Computed values

monoclinic CaGeSiO5 [C2/c], (011) slab, outermost layer O, subsurface 2 O and CaO | DFT-r2SCAN | displacement of surface oxygen atoms away from the middle of the slab: -0.11 Å
monoclinic Y2Nb3Ge4 [P2_1/c] | DFT-r2SCAN | average net Bader charge per Y atom: 1.56 e | average net Bader charge per Nb atom: 0.76 e | average net Bader charge per Ge atom: -1.35 e
trigonal Rb3Mg2HgCl9 [P-3m1] | r2SCAN+rVV10 | ΔE_f: -2.01 eV per atom
monoclinic Pd8AlSb2 [C2/m] | DFT-r2SCAN | ΔE_f: -0.50 eV per atom
orthorhombic hafnium(IV) oxide (HfO2) [Pca2_1], F incorporated on the O sublattice complexed with Mg incorporated on the Hf sublattice | DFT-HSE06 (remark: the host may rearrange around F_O–Mg_Hf(+2); a lower state of F_O–Mg_Hf(+2) may be missing; the host may rearrange around Mg_Hf(+1)) | E_bind for Fermi level at the host's own trapped hole's level (energy released on pairing): 0.43 eV
monoclinic La5Ni2Ge5 [C2/m] | DFT-r2SCAN | reflectance at 450 nm: 46 % | reflectance at 550 nm: 47 % | reflectance at 633 nm: 47 % | reflectance at 650 nm: 47 %
Hf3Zr3GaBi2 [P-62m], +3% biaxial strain in the (11-20) plane | DFT-r2SCAN (remark: doubtful) | energy difference ΔE with respect to the unstrained lattice: 21.99 meV/atom
Ba3MgAu3 [C2/m] | DFT-r2SCAN | d_NN(Mg–Au): 2.75 Å | d_NN(Au–Au): 3.09 Å | d_NN(Ba–Au): 3.35 Å
rhombohedral Ta2Si2P5 [R3m] | r2SCAN+rVV10 | average volume per atom: 18.4 Å^3/atom
monoclinic bismuth zinc titanate (Bi2ZnTiO6) [Cm], negative charge carriers (e⁻) | HSE06 + SOC | thermopower at 900 K for a doping level of 1e+18 cm⁻³: -547 μV/K | thermopower at 900 K for a doping level of 1e+19 cm⁻³: -350 μV/K | thermopower at 900 K for a doping level of 1e+20 cm⁻³: -170 μV/K
trigonal LaAcNi2Sb2 [P-3m1] | DFT-r2SCAN | density of electronic states at ε_F: 0.33 per eV per atom
CsAu3Si [C2/m] | DFT-r2SCAN | d_NN(Au–Si): 2.40 Å | d_NN(Cs–Au): 3.58 Å
monoclinic caesium hydrogen sulphate (CsHSO4) [P2_1/c] | r2SCAN shifted to the HSE06 gap | static refractive index n(0): 1.54 | high-frequency dielectric constant ε_∞: 2.37 | index of refraction at 589 nm: 1.55 | optical birefringence (λ → ∞): 0.035 | refractive-index anisotropy at 589 nm: 0.036 | ν_d: 81
CsPuVCl6 [P312] | r2SCAN+U+rVV10 shifted to the HSE06 gap | static refractive index n(0): 1.61 | high-frequency dielectric constant ε_∞: 2.60 | index of refraction at 589 nm: 1.63 | optical birefringence (λ → ∞): 0.024 | refractive-index anisotropy at 589 nm: 0.027 | ν_d: 51
orthorhombic C5H9N2O8Tm [C222_1] | r2SCAN+rVV10 | electron mass parallel to the c-axis: 2.8 m_0 | effective electron mass in the a direction: 8.0 m_0 | electron effective mass along [010]: 36 m_0
rhombohedral V2Ag6C [R-3m], (0001) slab | DFT-r2SCAN | adsorption energy E_ads of O at the r2SCAN level: 1.88 eV
orthorhombic ordered Sr3.5Ca0.5CoFe3O12 [Amm2] | r2SCAN+U | average Bader volume of Sr: 14.9 Å³ | average Bader volume of Ca: 11.9 Å³ | average Bader volume of Co: 6.8 Å³ | average Bader volume of Fe: 6.6 Å³ | average Bader volume of O: 11.7 Å³
orthorhombic TaVB4 [Immm] | DFT-r2SCAN | imaginary part of the interband dielectric function at 3 eV: 9.1 | imaginary part of the interband dielectric function at 5 eV: 9.6
monoclinic barium diazide (Ba(N3)2) [P2_1/m] | DFT-r2SCAN | average volume per atom: 16.2 Å^3/atom
TiPdGe/6H-SiC(000-1) stack | DFT-r2SCAN | specific interfacial energy: 1.23 J/m^2
PdTe2O5 [C2/c], (11-2) surface, ending in O over O and O | r2SCAN+rVV10 | surface energy per unit area: 0.44 J/m^2
tetragonal ordered Hg0.5Cd0.25Zn0.25S [I-42m] | r2SCAN with HSE06 band edges | p-type pinning energy E_pin(p) − E_VBM: 0.05 eV | n-type Fermi-level limit below the conduction band edge: -0.48 eV
monoclinic ordered In0.8Al0.2N [Cm], -1.5% isotropic strain within the (001) plane | DFT-PBEsol | average volume per atom: 14.1 Å^3/atom
monoclinic strontium nickelate (SrNiO3) [C2/m], temperature: 300 | derived from AMSET without the carriers' screening of phonons (r2SCAN's bands fitted to HSE06's, with spin-orbit coupling), and from the phonons' Boltzmann equation (r2SCAN+U+rVV10) | ZT_max (n-type, T = 600 K, κ_ph scaled from 300 K): 0.14
Y5GeS4 [I4/m] | DFT-r2SCAN | worst-axis resistivity scaling figure of merit ρ_0 × λ: 18.2 ×10⁻¹⁶ Ω m²
rhombohedral MgOsF6 [R-3], recoil-free γ-ray resonance absorption by osmium-189 | DFT-r2SCAN | δ(Os) relative to the ¹⁸⁹Ir source: 1.66 mm/s
hexagonal Y3Au7Sn3 [P6_3/m] | DFT-r2SCAN | ω_p: 3.67 eV | RMS Fermi velocity: 5.31 ×10⁵ m/s | ρ_0λ product: 21.3 ×10⁻¹⁶ Ω m² | ω_p,min: 3.46 eV | largest intraband plasma frequency: 3.77 eV | resistivity × MFP along the best axis: 20.2 ×10⁻¹⁶ Ω m²
tetragonal AcHg2Al2 [P4/nmm] | DFT-r2SCAN | V_zz at the Ac nucleus: 10.9 ×10²¹ V/m² | asymmetry parameter of the electric field gradient at Ac: 0.00
Sr8AgZn2 [C2/m] | DFT-r2SCAN | average Bader volume of Sr: 31.3 Å³ | average Bader volume of Ag: 67.5 Å³ | average Bader volume of Zn: 62.8 Å³
orthorhombic LiRh3Sn5 [Pbcm] | DFT-r2SCAN | DOS at the Fermi level (SOC included): 0.28 per eV per atom
Ba2SbAt [R-3m] | r2SCAN+rVV10 | computed direct gap E_g^dir: 1.31 eV | computed energy gap including spin-orbit interaction: 1.07 eV | computed direct gap E_g,dir with spin-orbit coupling included: 1.20 eV
Ca5As4 [Cmce], electrons | r2SCAN + SOC (remark: The undoped crystal's own electrons and holes change the coefficient by 10 μV/K or more up to 10¹⁹ per cm³ at 600 K and up to 10²⁰ at 900 K, and the second set's often at heavier doping and lower temperature too. Those values hang on the gap, and on giving electrons and holes the same relaxation time. r2SCAN usually makes a gap too narrow. HSE06 gives these bands a gap of 0.80 eV) | thermopower at 600 K for a doping level of 1e+18 cm⁻³: -162 μV/K | thermopower at 600 K for a doping level of 1e+19 cm⁻³: -496 μV/K | thermopower at 600 K for a doping level of 1e+20 cm⁻³: -359 μV/K | thermopower at 600 K for a doping level of 1e+21 cm⁻³: -157 μV/K